{"compound": "D019 WIr3", "space_group": "P63/mmc", "method": "DFT-PBEsol", "unit-cell volume [Å³]": 114.4, "number of formula units Z": 2}
{"compound": "NiZrF₆", "space_group": "R3̄", "method": "DFT-r2SCAN", "unit-cell volume (hexagonal axes) [Å³]": 382.1, "number of atoms in the cell": 24}
{"compound": "YLuSiGeO₇", "space_group": "P1", "method": "DFT-PBEsol", "unit-cell volume [Å³]": 145.7, "number of formula units Z": 1}
{"compound": "Ag2Ni3In", "space_group": "R-3m", "method": "r²SCAN+rVV10", "unit-cell volume (hexagonal axes) [Å³]": 258.7, "number of formula units Z": 3, "volume per atom [Å³]": 14.37}